According to r²SCAN, Zr2MoIr in Fm-3m (remark: metallic, and in good metals electrons carry most of the heat) has a B/G ratio of 2.32, a P-wave velocity V$_{P}$ of 5.19 km/s, a shear wave velocity of 2.71 km/s, a v$_{m}$ of 3.04 km/s, a θ$_{D}$ of 346 K and a minimum lattice thermal conductivity of 0.86 W/(m·K).

At the r²SCAN level, Mo5Al22 in Fdd2 (remark: metallic, and in good metals electrons carry most of the heat) shows a B/G ratio of 1.36, a P-wave velocity V$_{P}$ of 7.79 km/s, a shear wave velocity of 4.74 km/s, a v$_{m}$ of 5.24 km/s, a θ$_{D}$ of 630 K and a minimum lattice thermal conductivity of 1.6 W/(m·K).

According to r²SCAN, MnPd3Pt4 in C2/m (remark: metallic, and in good metals electrons carry most of the heat) has a B/G ratio of 3.30, a P-wave velocity V$_{P}$ of 4.36 km/s, a shear wave velocity of 2.03 km/s, a v$_{m}$ of 2.28 km/s, a θ$_{D}$ of 275 K and a minimum lattice thermal conductivity of 0.77 W/(m·K).

According to r2SCAN+rVV10, LaAgTe$_{2}$ in P2$_{1}$/c has a B/G ratio of 2.15, a P-wave velocity V$_{P}$ of 3.31 km/s, a shear wave velocity of 1.77 km/s, a v$_{m}$ of 1.98 km/s, a θ$_{D}$ of 190 K and a minimum lattice thermal conductivity of 0.40 W/(m·K).

According to r²SCAN, SrNi$_{5}$ in P6/mmm (remark: metallic, and in good metals electrons carry most of the heat) has a B/G ratio of 2.11, a P-wave velocity V$_{P}$ of 5.26 km/s, a shear wave velocity of 2.83 km/s, a v$_{m}$ of 3.16 km/s, a θ$_{D}$ of 389 K and a minimum lattice thermal conductivity of 1.0 W/(m·K).

According to r2SCAN+U, RbBaMnO$_{4}$ in Pnma has a B/G ratio of 2.21, a P-wave velocity V$_{P}$ of 4.28 km/s, a shear wave velocity of 2.28 km/s, a v$_{m}$ of 2.54 km/s, a θ$_{D}$ of 294 K and a minimum lattice thermal conductivity of 0.74 W/(m·K).

According to r²SCAN, Ba$_{2}$AgZn$_{3}$Ga$_{4}$ in P$\bar{4}$m2 (remark: metallic, and in good metals electrons carry most of the heat) has a B/G ratio of 1.86, a P-wave velocity V$_{P}$ of 3.76 km/s, a shear wave velocity of 2.11 km/s, a v$_{m}$ of 2.34 km/s, a θ$_{D}$ of 248 K and a minimum lattice thermal conductivity of 0.56 W/(m·K).

At the r2SCAN+rVV10 level, CaZn$_{2}$BiSb in P3m1 (remark: metallic, and in good metals electrons carry most of the heat) shows a B/G ratio of 3.51, a P-wave velocity V$_{P}$ of 3.23 km/s, a shear wave velocity of 1.47 km/s, a v$_{m}$ of 1.65 km/s, a θ$_{D}$ of 166 K and a minimum lattice thermal conductivity of 0.39 W/(m·K).

According to r²SCAN, calcium digermanide in P$\bar{3}$m1 (remark: metallic, and in good metals electrons carry most of the heat) has a B/G ratio of 1.35, a P-wave velocity V$_{P}$ of 5.12 km/s, a shear wave velocity of 3.13 km/s, a v$_{m}$ of 3.45 km/s, a θ$_{D}$ of 358 K and a minimum lattice thermal conductivity of 0.77 W/(m·K).

At the r²SCAN level, AgGa$_{4}$Al$_{7}$ in P$\bar{3}$m1 (remark: metallic, and in good metals electrons carry most of the heat) shows a B/G ratio of 3.92, a P-wave velocity V$_{P}$ of 4.76 km/s, a shear wave velocity of 2.08 km/s, a v$_{m}$ of 2.35 km/s, a θ$_{D}$ of 275 K and a minimum lattice thermal conductivity of 0.77 W/(m·K).

At the r²SCAN level, Ni$_{4}$InSb in Cmcm (remark: metallic, and in good metals electrons carry most of the heat) shows a B/G ratio of 2.23, a P-wave velocity V$_{P}$ of 5.15 km/s, a shear wave velocity of 2.73 km/s, a v$_{m}$ of 3.05 km/s, a θ$_{D}$ of 377 K and a minimum lattice thermal conductivity of 1.0 W/(m·K).

According to r2SCAN+rVV10, ZnC$_{4}$N$_{2}$H$_{4}$I$_{2}$ in P2$_{1}$/m has a B/G ratio of 2.28, a P-wave velocity V$_{P}$ of 2.47 km/s, a shear wave velocity of 1.30 km/s, a v$_{m}$ of 1.45 km/s, a θ$_{D}$ of 170 K and a minimum lattice thermal conductivity of 0.44 W/(m·K).

At the r2SCAN+rVV10 level, Ag$_{2}$CuSiTe$_{4}$ in I$\bar{4}$ (remark: metallic, and in good metals electrons carry most of the heat) shows a B/G ratio of 4.88, a P-wave velocity V$_{P}$ of 3.39 km/s, a shear wave velocity of 1.36 km/s, a v$_{m}$ of 1.54 km/s, a θ$_{D}$ of 151 K and a minimum lattice thermal conductivity of 0.37 W/(m·K).

According to r²SCAN, NbNi2Pd in Pmmn (remark: metallic, and in good metals electrons carry most of the heat) has a B/G ratio of 3.23, a P-wave velocity V$_{P}$ of 5.62 km/s, a shear wave velocity of 2.63 km/s, a v$_{m}$ of 2.96 km/s, a θ$_{D}$ of 374 K and a minimum lattice thermal conductivity of 1.1 W/(m·K).

At the r²SCAN level, BaPdSi$_{2}$ in Pmmn (remark: metallic, and in good metals electrons carry most of the heat) shows a B/G ratio of 2.44, a P-wave velocity V$_{P}$ of 4.32 km/s, a shear wave velocity of 2.22 km/s, a v$_{m}$ of 2.49 km/s, a θ$_{D}$ of 261 K and a minimum lattice thermal conductivity of 0.61 W/(m·K).

According to r2SCAN+rVV10, La$_{3}$Bi in Pm$\bar{3}$m (remark: metallic, and in good metals electrons carry most of the heat) has a B/G ratio of 1.97, a P-wave velocity V$_{P}$ of 3.12 km/s, a shear wave velocity of 1.72 km/s, a v$_{m}$ of 1.92 km/s, a θ$_{D}$ of 180 K and a minimum lattice thermal conductivity of 0.36 W/(m·K).

At the r²SCAN level, BaMg$_{2}$Cu$_{2}$ in C2/m (remark: metallic, and in good metals electrons carry most of the heat) shows a B/G ratio of 1.84, a P-wave velocity V$_{P}$ of 3.74 km/s, a shear wave velocity of 2.10 km/s, a v$_{m}$ of 2.33 km/s, a θ$_{D}$ of 239 K and a minimum lattice thermal conductivity of 0.52 W/(m·K).

At the r²SCAN level, erbium monosilicide in Pnma (remark: metallic, and in good metals electrons carry most of the heat) shows a B/G ratio of 1.33, a P-wave velocity V$_{P}$ of 5.06 km/s, a shear wave velocity of 3.09 km/s, a v$_{m}$ of 3.42 km/s, a θ$_{D}$ of 370 K and a minimum lattice thermal conductivity of 0.83 W/(m·K).

At the r²SCAN level, Y2IrSn4 in Amm2 (remark: metallic, and in good metals electrons carry most of the heat) shows a B/G ratio of 2.94, a P-wave velocity V$_{P}$ of 3.71 km/s, a shear wave velocity of 1.80 km/s, a v$_{m}$ of 2.02 km/s, a θ$_{D}$ of 206 K and a minimum lattice thermal conductivity of 0.48 W/(m·K).

At the r²SCAN level, SrCa$_{5}$Mg$_{4}$ in P4/mmm (remark: metallic, and in good metals electrons carry most of the heat) shows a B/G ratio of 1.66, a P-wave velocity V$_{P}$ of 4.71 km/s, a shear wave velocity of 2.73 km/s, a v$_{m}$ of 3.03 km/s, a θ$_{D}$ of 276 K and a minimum lattice thermal conductivity of 0.53 W/(m·K).

According to r²SCAN, La$_{2}$Zn$_{3}$AlGe$_{4}$ in P$\bar{4}$m2 (remark: metallic, and in good metals electrons carry most of the heat) has a B/G ratio of 2.70, a P-wave velocity V$_{P}$ of 4.17 km/s, a shear wave velocity of 2.08 km/s, a v$_{m}$ of 2.33 km/s, a θ$_{D}$ of 254 K and a minimum lattice thermal conductivity of 0.62 W/(m·K).

According to r²SCAN, Fe4CoAl2 in R-3m (remark: metallic, and in good metals electrons carry most of the heat) has a B/G ratio of 1.96, a P-wave velocity V$_{P}$ of 6.28 km/s, a shear wave velocity of 3.46 km/s, a v$_{m}$ of 3.86 km/s, a θ$_{D}$ of 502 K and a minimum lattice thermal conductivity of 1.4 W/(m·K).

According to r²SCAN, YGa$_{4}$ in Imma (remark: metallic, and in good metals electrons carry most of the heat) has a B/G ratio of 2.16, a P-wave velocity V$_{P}$ of 4.32 km/s, a shear wave velocity of 2.31 km/s, a v$_{m}$ of 2.58 km/s, a θ$_{D}$ of 289 K and a minimum lattice thermal conductivity of 0.71 W/(m·K).

According to r²SCAN, Zn$_{2}$Sc$_{2}$O$_{5}$ in R3m has a B/G ratio of 2.90, a P-wave velocity V$_{P}$ of 7.19 km/s, a shear wave velocity of 3.50 km/s, a v$_{m}$ of 3.93 km/s, a θ$_{D}$ of 508 K and a minimum lattice thermal conductivity of 1.5 W/(m·K).